DFT results

formula  space group  theory  result
NiZr3  Cmcm  r²SCAN  dNN(Zr–Ni) 2.62 angstrom
GaRh4Y4  C2/m  r²SCAN  dNN(Rh–Ga) 2.50 angstrom; shortest Rh–Rh distance 2.70 angstrom; dNN(Y–Rh) 2.84 angstrom
La2Sb  I4/mmm  r²SCAN+rVV10  shortest La–La distance 3.25 angstrom; dNN(La–Sb) 3.36 angstrom
Rh3Sc4  R-3m  r²SCAN  dNN(Sc–Rh) 2.73 angstrom
Ga4ZnAg3Ba2  P-4m2  r²SCAN  dNN(Ag–Ga) 2.65 angstrom; dNN(Zn–Ga) 2.65 angstrom; dNN(Ba–Ag) 3.53 angstrom
Zn5Rb2P4  Cmcm  r²SCAN  dNN(Zn–P) 2.40 angstrom; dNN(Rb–P) 3.33 angstrom
BaIr2Ge2  I4/mmm  r²SCAN  dNN(Ir–Ge) 2.45 angstrom; dNN(Ba–Ge) 3.45 angstrom
Au3CoLa4  P4/mmm  r²SCAN  dNN(La–Co) 3.15 angstrom; dNN(La–Au) 3.25 angstrom
C4H12Mo5N2O16  C2/c  r²SCAN+U+rVV10  dNN(N–H) 1.04 angstrom; dNN(H–C) 1.09 angstrom; dNN(H–O) 1.63 angstrom; dNN(Mo–O) 1.69 angstrom
Pt7Sm3Sb4  C2/m  r²SCAN  dNN(Pt–Sb) 2.58 angstrom; shortest Pt–Pt distance 2.81 angstrom; dNN(Sm–Pt) 2.92 angstrom
ZnPd2Sr  R-3m  r²SCAN  dNN(Pd–Zn) 2.57 angstrom; dNN(Sr–Pd) 3.19 angstrom; dNN(Sr–Zn) 3.28 angstrom
Li2WCl6  R-3  r²SCAN+U+rVV10  dNN(W–Cl) 2.40 angstrom; dNN(Li–Cl) 2.53 angstrom
RbLi2I3O9  P2_1/c  r²SCAN  dNN(I–O) 1.80 angstrom; dNN(Li–O) 1.91 angstrom; dNN(Rb–O) 2.91 angstrom
C11H14AuCl4NOS  P-1  r²SCAN+rVV10  dNN(Au–Cl) 2.29 angstrom
SmCs3Sb2O6  P-3m1  r²SCAN  dNN(Sb–O) 1.94 angstrom; dNN(Sm–O) 2.35 angstrom; dNN(Cs–O) 3.16 angstrom
Pd2MoSi3  Pmc2_1  r²SCAN  dNN(Pd–Si) 2.40 angstrom; dNN(Mo–Si) 2.50 angstrom
ZnAgBaSb2  I-4m2  r²SCAN+rVV10  dNN(Ag–Sb) 2.78 angstrom; dNN(Zn–Sb) 2.78 angstrom; dNN(Ba–Sb) 3.62 angstrom
Ti2Ca2SrO7  P4_2/mnm  r²SCAN  dNN(Ti–O) 1.91 angstrom; dNN(Ca–O) 2.26 angstrom; dNN(Sr–O) 2.58 angstrom
SmBi2O4Cl  P4/mmm  r²SCAN  dNN(Bi–O) 2.23 angstrom; dNN(Sm–O) 2.42 angstrom; dNN(Bi–Cl) 3.40 angstrom
β-zirconium fluoride  -  r²SCAN  dNN(Zr–F) 2.06 angstrom
BiAcOS2  P4/nmm  r²SCAN  dNN(Ac–O) 2.45 angstrom; dNN(Bi–S) 2.49 angstrom
NbSeBr3  P2/c  r²SCAN+rVV10  shortest Se–Se distance 2.32 angstrom; dNN(Nb–Br) 2.53 angstrom
K6SrCl8  Fm-3m  r²SCAN+rVV10  dNN(Sr–Cl) 2.87 angstrom; dNN(K–Cl) 3.12 angstrom
AuPt2Ba2  Immm  r²SCAN  shortest Pt–Pt distance 2.81 angstrom; dNN(Pt–Au) 2.83 angstrom; dNN(Ba–Pt) 3.23 angstrom